Computed values

DFT (r2SCAN) run on Sr2GaSn [Amm2, #38] finished: unscreened intraband plasma energy = 2.17 eV, minimum principal-axis bare plasma energy ħω_p,min = 0.96 eV, lowest bulk plasmon energy = 11.12 eV, interband absorption onset energy = 0.38 eV, opaque-surface solar absorptance α_sol = 56 %, VLT (10 nm film) = 28 %
DFT (r2SCAN) run on CuTaTe2 [P21/m, #11] finished: unscreened intraband plasma energy = 2.14 eV, minimum principal-axis bare plasma energy ħω_p,min = 1.53 eV, lowest bulk plasmon energy = 18.31 eV, opaque-surface solar absorptance α_sol = 62 %, VLT (10 nm film) = 37 %, width of the hyperbolic frequency range = 0.00 eV
DFT (r2SCAN) run on Mn2Ni3Si [P63/mmc] finished: unscreened intraband plasma energy = 2.60 eV, minimum principal-axis bare plasma energy ħω_p,min = 2.50 eV, lowest bulk plasmon energy = 18.39 eV, localized surface plasmon resonance quality factor −ε1/ε2 at 633 nm = 0.34, opaque-surface solar absorptance α_sol = 39 %, VLT (10 nm film) = 23 %
DFT (r2SCAN) run on Sc3MgNi8 [R3m, #160] finished: unscreened intraband plasma energy = 3.17 eV, lowest bulk plasmon energy = 9.90 eV, localized surface plasmon resonance quality factor −ε1/ε2 at 633 nm = 0.59, opaque-surface solar absorptance α_sol = 35 %, VLT (10 nm film) = 26 %, width of the hyperbolic frequency range = 0.00 eV
DFT (r2SCAN) run on La2RhSn3 [Cm, #8] finished: unscreened intraband plasma energy = 2.52 eV, minimum principal-axis bare plasma energy ħω_p,min = 2.23 eV, lowest bulk plasmon energy = 12.86 eV, localized surface plasmon resonance quality factor −ε1/ε2 at 633 nm = 0.05, opaque-surface solar absorptance α_sol = 45 %, VLT (10 nm film) = 26 %
r²SCAN+rVV10 run on PdAlTe2 [R3m, #160] finished: unscreened intraband plasma energy = 3.29 eV, minimum principal-axis bare plasma energy ħω_p,min = 2.03 eV, lowest bulk plasmon energy = 17.00 eV, opaque-surface solar absorptance α_sol = 60 %, VLT (10 nm film) = 62 %, width of the hyperbolic frequency range = 0.05 eV
DFT (r2SCAN) run on Ca3MgO [Pm-3m, #221] finished: unscreened intraband plasma energy = 3.87 eV, lowest bulk plasmon energy = 1.35 eV, spectral width of the transmission window above the plasmon = 0.00 eV, opaque-surface solar absorptance α_sol = 53 %, VLT (10 nm film) = 42 %, average interband ε₂ between 800 and 2500 nm = 3.5
DFT (r2SCAN) run on YAg6Al6 [Immm, #71] finished: unscreened intraband plasma energy = 4.02 eV, minimum principal-axis bare plasma energy ħω_p,min = 3.64 eV, lowest bulk plasmon energy = 12.26 eV, localized surface plasmon resonance quality factor −ε1/ε2 at 633 nm = 0.31, opaque-surface solar absorptance α_sol = 33 %, VLT (10 nm film) = 17 %
DFT (r2SCAN) run on A15 V3Ga [Pm-3n, #223] finished: unscreened intraband plasma energy = 2.33 eV, lowest bulk plasmon energy = 19.09 eV, opaque-surface solar absorptance α_sol = 41 %, VLT (10 nm film) = 15 %, average interband ε₂ between 800 and 2500 nm = 44
DFT (r2SCAN) run on MgTiCu4Al2 [P4/mmm, #123] finished: unscreened intraband plasma energy = 4.64 eV, minimum principal-axis bare plasma energy ħω_p,min = 4.24 eV, lowest bulk plasmon energy = 15.25 eV, opaque-surface solar absorptance α_sol = 44 %, VLT (10 nm film) = 26 %, width of the hyperbolic frequency range = 0.00 eV
DFT (r2SCAN) run on Y6IrSe5 [C2/m, #12] finished: unscreened intraband plasma energy = 2.02 eV, minimum principal-axis bare plasma energy ħω_p,min = 1.61 eV, lowest bulk plasmon energy = 16.14 eV, opaque-surface solar absorptance α_sol = 65 %, VLT (10 nm film) = 59 %, width of the hyperbolic frequency range = 0.00 eV
DFT (r2SCAN) run on La6Au3N2 [I4/mmm] finished: unscreened intraband plasma energy = 3.09 eV, minimum principal-axis bare plasma energy ħω_p,min = 0.89 eV, lowest bulk plasmon energy = 11.30 eV, localized surface plasmon resonance quality factor −ε1/ε2 at 633 nm = 0.42, opaque-surface solar absorptance α_sol = 43 %, VLT (10 nm film) = 49 %
r²SCAN+rVV10 run on Sr2Ge2Bi [Cmmm, #65] finished: unscreened intraband plasma energy = 3.56 eV, minimum principal-axis bare plasma energy ħω_p,min = 3.44 eV, lowest bulk plasmon energy = 12.76 eV, opaque-surface solar absorptance α_sol = 54 %, VLT (10 nm film) = 33 %, width of the hyperbolic frequency range = 0.00 eV
DFT (r2SCAN) run on Ti5FeCo4 [P4/mmm, #123] finished: unscreened intraband plasma energy = 4.23 eV, minimum principal-axis bare plasma energy ħω_p,min = 4.03 eV, lowest bulk plasmon energy = 8.82 eV, opaque-surface solar absorptance α_sol = 48 %, VLT (10 nm film) = 20 %, width of the hyperbolic frequency range = 0.00 eV
DFT (r2SCAN) run on Sc4Ag3Au2 [P-3m1, #164] finished: unscreened intraband plasma energy = 3.06 eV, minimum principal-axis bare plasma energy ħω_p,min = 2.92 eV, lowest bulk plasmon energy = 11.19 eV, localized surface plasmon resonance quality factor −ε1/ε2 at 633 nm = 0.59, opaque-surface solar absorptance α_sol = 40 %, VLT (10 nm film) = 45 %
r²SCAN+rVV10 run on Ba3Ag2 [I4/mmm, #139] finished: unscreened intraband plasma energy = 3.37 eV, minimum principal-axis bare plasma energy ħω_p,min = 3.23 eV, lowest bulk plasmon energy = 6.84 eV, localized surface plasmon resonance quality factor −ε1/ε2 at 633 nm = 0.15, opaque-surface solar absorptance α_sol = 48 %, VLT (10 nm film) = 51 %
DFT (r2SCAN) run on HfGa2 [I41/amd] finished: unscreened intraband plasma energy = 4.25 eV, minimum principal-axis bare plasma energy ħω_p,min = 3.57 eV, lowest bulk plasmon energy = 15.98 eV, opaque-surface solar absorptance α_sol = 41 %, VLT (10 nm film) = 16 %, width of the hyperbolic frequency range = 0.00 eV
DFT (r2SCAN) run on LaSc4In5 [P4/mmm, #123] finished: unscreened intraband plasma energy = 2.84 eV, minimum principal-axis bare plasma energy ħω_p,min = 1.88 eV, lowest bulk plasmon energy = 12.36 eV, localized surface plasmon resonance quality factor −ε1/ε2 at 633 nm = 0.12, opaque-surface solar absorptance α_sol = 41 %, VLT (10 nm film) = 24 %
DFT (r2SCAN) run on Mg2Zn17 [R-3m, #166] finished: unscreened intraband plasma energy = 6.19 eV, minimum principal-axis bare plasma energy ħω_p,min = 6.00 eV, lowest bulk plasmon energy = 12.04 eV, localized surface plasmon resonance quality factor −ε1/ε2 at 633 nm = 0.83, opaque-surface solar absorptance α_sol = 20 %, VLT (10 nm film) = 10 %
DFT (r2SCAN) run on Zr3RhAl3 [Cmcm, #63] finished: unscreened intraband plasma energy = 3.66 eV, minimum principal-axis bare plasma energy ħω_p,min = 2.31 eV, lowest bulk plasmon energy = 16.72 eV, localized surface plasmon resonance quality factor −ε1/ε2 at 633 nm = 0.00, opaque-surface solar absorptance α_sol = 44 %, VLT (10 nm film) = 28 %
DFT (r2SCAN) run on Nb4NiInC2 [P-6m2] finished: unscreened intraband plasma energy = 3.25 eV, minimum principal-axis bare plasma energy ħω_p,min = 2.34 eV, lowest bulk plasmon energy = 17.69 eV, opaque-surface solar absorptance α_sol = 44 %, VLT (10 nm film) = 21 %, width of the hyperbolic frequency range = 0.00 eV
DFT (r2SCAN) run on Sc2CrAuC [P4/mmm, #123] finished: unscreened intraband plasma energy = 3.69 eV, minimum principal-axis bare plasma energy ħω_p,min = 3.14 eV, lowest bulk plasmon energy = 13.73 eV, opaque-surface solar absorptance α_sol = 51 %, VLT (10 nm film) = 34 %, width of the hyperbolic frequency range = 0.00 eV
DFT (r2SCAN) run on Ti2Pd3Zn [P4mm, #99] finished: unscreened intraband plasma energy = 3.19 eV, minimum principal-axis bare plasma energy ħω_p,min = 2.22 eV, lowest bulk plasmon energy = 11.42 eV, opaque-surface solar absorptance α_sol = 49 %, VLT (10 nm film) = 25 %, width of the hyperbolic frequency range = 0.00 eV
DFT (r2SCAN) run on HfTaMo14 [Cmmm, #65] finished: unscreened intraband plasma energy = 7.03 eV, minimum principal-axis bare plasma energy ħω_p,min = 6.69 eV, lowest bulk plasmon energy = 11.12 eV, localized surface plasmon resonance quality factor −ε1/ε2 at 633 nm = 0.05, opaque-surface solar absorptance α_sol = 34 %, VLT (10 nm film) = 14 %